## C7H8MnO7 (P3221)
r2SCAN+rVV10 and HSE06 results
ωLO,max: 3806 cm⁻¹

## Rb2Cd2Se2S (C2/m)
r2SCAN+rVV10 results
electron DOS effective mass: 0.24 mₑ
Nc at 300 K: 3e+18 cm⁻³
energy distance from the lowest conduction band to the next: 1.49 eV
hole effective mass: 1.2 mₑ
hole density-of-states effective mass: 2.8 mₑ
Nv at 300 K: 1.2e+20 cm⁻³

## SnSi4O9 (C2), at a pressure of 6 GPa
MGGAC results
theoretical smallest valence-to-conduction band gap at the same k-point: 3.489 eV

## Pr5Si2O8(SeO3)3F (P-1), Zr on Pr's site, site 2i at 0.35 0.47 0.26
r2SCAN with HSE06 band edges results
remark: 4f levels left out
trap level Et − Ev (+1/-1): 3.37 eV
trap depth Ec − Et (+1/-1): 2.21 eV

## BiK3Se3 (P213)
r2SCAN+rVV10 shifted to the HSE06 gap results
direct absorption onset at α = 10 μm⁻¹: 2.97 eV
direct contribution to the absorption coefficient at 589 nm: 0.00 per μm
photovoltaic efficiency limit of a 0.5 μm film from direct optical transitions: 6.0 %

## UCaO4 (R-3m), positive charge carriers (holes)
r2SCAN with spin–orbit coupling results
thermopower S with 1e+18 carriers/cm³ at 900 K: 895 uV/K
thermopower S with 1e+19 carriers/cm³ at 900 K: 697 uV/K
thermopower S with 1e+20 carriers/cm³ at 900 K: 499 uV/K
thermopower S with 1e+21 carriers/cm³ at 900 K: 301 uV/K

## V2Cu3Bi4O14 (P-1)
r2SCAN meta-GGA results
rigidity modulus: 31.7 GPa
E: 80.9 GPa
Poisson ratio: 0.27
density: 7.27 g/cc
B: 50.4 GPa
universal elastic anisotropy index: 2.6

## HgSnSe (P3m1)
HSE06 with spin–orbit coupling results
σaa/τ at zero doping and T = 300 K: 43 ×10¹⁸ per Ω m s
σaa/τ at zero doping and T = 600 K: 49 ×10¹⁸ per Ω m s
σaa/τ at zero doping and T = 900 K: 58 ×10¹⁸ per Ω m s
σc/τ (undoped, 300 K): 55 ×10¹⁸ per Ω m s
σc/τ (undoped, 600 K): 63 ×10¹⁸ per Ω m s
σc/τ (undoped, 900 K): 75 ×10¹⁸ per Ω m s

## TaLiO3 (Cmcm), n-type carriers
r2SCAN with spin–orbit coupling results
thermopower S with 1e+18 carriers/cm³ at 600 K: -590 uV/K
thermopower S with 1e+19 carriers/cm³ at 600 K: -393 uV/K
thermopower S with 1e+20 carriers/cm³ at 600 K: -209 uV/K
thermopower S with 1e+21 carriers/cm³ at 600 K: -71 uV/K

## PuTl2O2Cl4 (C2/m)
r2SCAN+rVV10 results
nearest-neighbour Pu–O distance: 1.74 Å
nearest-neighbour Pu–Cl distance: 2.67 Å
nearest-neighbour Tl–Cl distance: 3.24 Å

## Ba2Y0.5Tm0.5RuO6 (Fm-3m), random alloy
r2SCAN meta-GGA results
average nearest-neighbor distance d(Y–O): 2.22 Å
average nearest-neighbor distance d(Tm–O): 2.19 Å

## PdFeCsF6 (P312)
r2SCAN+U results
saturation magnetization: 0.20 T

## Ga4BAs5 (R3m), neutral vacant boron site, 40-atom supercell, elemental reference states
PET-OMat-S (machine-learned potential) results
E_form: 0.1 eV

## CoSc2GeSi (C2/m)
r2SCAN meta-GGA results
Bader volume averaged over Sc sites: 11.4 Å3
Bader volume averaged over Co sites: 15.7 Å3
Bader volume averaged over Ge sites: 26.1 Å3
Bader volume averaged over Si sites: 17.5 Å3

## Cr3AgO8 (C2/m)
r2SCAN+U results
largest phonon frequency in the Brillouin zone: 998 cm⁻¹
frequency of the highest longitudinal optical (LO) mode at the Γ point: 990 cm⁻¹
DOS-weighted average phonon frequency ωav: 402 cm⁻¹
Debye characteristic temperature from the first moment of the phonon spectrum: 771 K
largest phonon DOS gap: 302 cm⁻¹
E_ZPE: 74.7 meV/atom

## PtMg8 (I4/mmm)
r2SCAN meta-GGA results
average Pt Bader charge: -5.55 e

## Ce3Na3GeS8 (R-3m)
r2SCAN+rVV10 results
average Na Bader charge: 0.86 e
average Ce Bader charge: 1.94 e
average Ge Bader charge: 0.94 e
average S Bader charge: -1.17 e

## sphalerite ZnTe, chlorine substituting for tellurium complexed with phosphorus substituting for tellurium
HSE06 hybrid DFT results
remark: the host may rearrange around Cl_Te–P_Te(-2); the host may rearrange around Cl_Te(-1)
association energy for n-type limit, EF = Ec (energy released on pairing): -0.12 eV

## La3YS6 (R-3)
r2SCAN+rVV10 results
compression modulus: 64 GPa

## CrW4V4 (I4/mmm)
r2SCAN meta-GGA results
distance between nearest vanadium atoms: 2.61 Å
nearest-neighbour W–Cr distance: 2.62 Å

## Co4TiSc3 (P4/mmm)
r2SCAN meta-GGA results
average Sc Bader charge: 1.43 e
average Ti Bader charge: 1.30 e
average Co Bader charge: -1.40 e

## TiZnBaSe4 (P4/nbm)
r2SCAN with spin–orbit coupling results
σ/τ (undoped, 900 K): 4.1e-05 ×10¹⁸ per Ω m s

## Ca3GeO (Pnma)
HSE06 with spin–orbit coupling results
σaa/τ at zero doping and T = 300 K: 4.3e-06 ×10¹⁸ per Ω m s
σaa/τ at zero doping and T = 600 K: 0.0075 ×10¹⁸ per Ω m s
σaa/τ at zero doping and T = 900 K: 0.12 ×10¹⁸ per Ω m s
intrinsic b-axis conductivity normalised by the relaxation time τ at 900 K: 0.12 ×10¹⁸ per Ω m s

## C19H11BrN2O3 (P-1)
HSE06 hybrid DFT results
theoretical smallest direct gap: 3.08 eV
theoretical Eg (with SOC): 3.06 eV

## Ti11Ba2O24 (P1)
r2SCAN meta-GGA results
remark: signs depend on the cell's orientation
piezoelectric polarisation per unit strain, e31: -0.11 C/m²
piezoelectric polarisation per unit strain, e32: 0.22 C/m²
piezoelectric polarisation per unit strain, e33: 0.48 C/m²
piezoelectric polarisation per unit strain, e34: -0.36 C/m²
piezoelectric polarisation per unit strain, e35: -0.21 C/m²
piezoelectric polarisation per unit strain, e36: -0.25 C/m²

## CoWP2O8 (P21/m)
r2SCAN+U results
theoretical Eg: 1.9 eV

## Pt4AsN7 (R3)
r2SCAN meta-GGA results
remark: doubtful: the gap is so narrow that the bands may be inverted
hole effective mass mh* harmonically averaged over directions: 0.846 mₑ

## C10H4N4S2 (P21/c)
r2SCAN+rVV10 results
average C Bader charge: 0.21 e
average H Bader charge: 0.09 e
average N Bader charge: -1.35 e
average S Bader charge: 1.48 e

## BeSnAsP (Cc)
r2SCAN meta-GGA results
elastic stiffness C46: 0.2 GPa

## PtFeV2N (P4/mmm)
r2SCAN meta-GGA results
reflectance at a wavelength of 450 nm: 53 %
reflectance at a wavelength of 550 nm: 56 %
reflectance at a wavelength of 633 nm: 60 %
reflectance at a wavelength of 650 nm: 60 %

## Ti2Zn2BaO7 (Imm2)
r2SCAN meta-GGA results
electron Fröhlich parameter αe: 6.09
mean longitudinal optical phonon energy: 71 meV

## TiSi2 on SiGe(001)
r2SCAN meta-GGA results
interfacial energy: 1.57 J m-2